DFT results

Hf3RuAl3Si2 (P-62m) / DFT (r2SCAN) / reflectance at a wavelength of 450 nm: 52 % / reflectance at a wavelength of 550 nm: 51 % / reflectance at a wavelength of 633 nm: 54 % / reflectance at a wavelength of 650 nm: 54 %
MnPt5Ga (#123) / DFT (r2SCAN) / reflectance at a wavelength of 450 nm: 60 % / reflectance at a wavelength of 550 nm: 60 % / reflectance at a wavelength of 633 nm: 61 % / reflectance at a wavelength of 650 nm: 61 %
LiPa2Pt3 (#12) / DFT (r2SCAN) / reflectance at a wavelength of 450 nm: 48 % / reflectance at a wavelength of 550 nm: 51 % / reflectance at a wavelength of 633 nm: 52 % / reflectance at a wavelength of 650 nm: 52 %
Zr2Ni6Si (C2/m) / DFT (r2SCAN) / reflectance at a wavelength of 450 nm: 51 % / reflectance at a wavelength of 550 nm: 53 % / reflectance at a wavelength of 633 nm: 60 % / reflectance at a wavelength of 650 nm: 60 %
Y3Ru2Sn (#123) / DFT (r2SCAN) / reflectance at a wavelength of 450 nm: 47 % / reflectance at a wavelength of 550 nm: 47 % / reflectance at a wavelength of 633 nm: 53 % / reflectance at a wavelength of 650 nm: 55 %
LaAgSi2 (#11) / DFT (r2SCAN) / reflectance at a wavelength of 450 nm: 49 % / reflectance at a wavelength of 550 nm: 51 % / reflectance at a wavelength of 633 nm: 54 % / reflectance at a wavelength of 650 nm: 53 %
La2Pt6CuB (R-3m) / DFT (r2SCAN) / reflectance at a wavelength of 450 nm: 48 % / reflectance at a wavelength of 550 nm: 56 % / reflectance at a wavelength of 633 nm: 56 % / reflectance at a wavelength of 650 nm: 55 %
Ru2ZnSi (#63) / DFT (r2SCAN) / reflectance at a wavelength of 450 nm: 45 % / reflectance at a wavelength of 550 nm: 39 % / reflectance at a wavelength of 633 nm: 32 % / reflectance at a wavelength of 650 nm: 35 %
Ba2CaLaS4 (#10) / r²SCAN+rVV10 / reflectance at a wavelength of 450 nm: 12 % / reflectance at a wavelength of 550 nm: 8 % / reflectance at a wavelength of 633 nm: 6 % / reflectance at a wavelength of 650 nm: 6 %
Mg2RhIrO8 (#65) / DFT (r2SCAN) / reflectance at a wavelength of 450 nm: 28 % / reflectance at a wavelength of 550 nm: 41 % / reflectance at a wavelength of 633 nm: 46 % / reflectance at a wavelength of 650 nm: 45 %
Sc4Rh2Zn (#166) / DFT (r2SCAN) / reflectance at a wavelength of 450 nm: 39 % / reflectance at a wavelength of 550 nm: 40 % / reflectance at a wavelength of 633 nm: 52 % / reflectance at a wavelength of 650 nm: 53 %
AuZn (#141) / DFT (r2SCAN) / reflectance at a wavelength of 450 nm: 66 % / reflectance at a wavelength of 550 nm: 73 % / reflectance at a wavelength of 633 nm: 76 % / reflectance at a wavelength of 650 nm: 76 %